* V6PtAu in Pm-3, #200: r2SCAN meta-GGA (remark: The state that began with all its spins parallel has moments of quite other sizes, and lies 32 meV per spin above this order in r2SCAN, which is far less than in the model. So its spins don't follow the model, and none of these values can be relied on) average spin moment per V atom including induced moments 1.1 Bohr magnetons
* GdNiBi in F-43m: r2SCAN meta-GGA average spin moment per Gd atom including induced moments 7 Bohr magnetons
* Bi2CoPdO6 in P21/c, #14: r2SCAN+U average spin moment per Co atom including induced moments 3 Bohr magnetons
* NbVO4 in C2/c: r2SCAN+U average spin moment per V atom including induced moments 2 Bohr magnetons
* Cu2MoBr6 in C2/m: r2SCAN meta-GGA average spin moment per Cu atom including induced moments 0.47 Bohr magnetons, average spin moment per Mo atom including induced moments 2.84 Bohr magnetons
* Cs2RbTiCl6 in C2/m, #12: r2SCAN+U+rVV10 average spin moment per Ti atom including induced moments 1 Bohr magnetons
* CsCoRhSe3 in P21/m, #11: r2SCAN meta-GGA (remark: With all its spins parallel, the crystal lies 69 meV per spin above this order in r2SCAN+rVV10, which is far more than in the model. So its spins don't follow the model, and none of these values can be relied on) average spin moment per Co atom including induced moments 2.69 Bohr magnetons
* AgMnZrS4 in Imma, #74: r2SCAN meta-GGA average spin moment per Mn atom including induced moments 3.93 Bohr magnetons